## Rb5TcO4F2 [Amm2]
r²SCAN results
principal component of the electric field gradient at the technetium site: -3.58 ×10²¹ V/m²
EFG asymmetry parameter η at the Tc site: 0.16
absolute value of eQV_zz/h at the technetium nucleus: 11.2 MHz
highest Tc NQR frequency: 1.85 MHz
principal component of the electric field gradient at the fluorine site: 1.02 ×10²¹ V/m²
EFG asymmetry parameter η at the F site: 0.94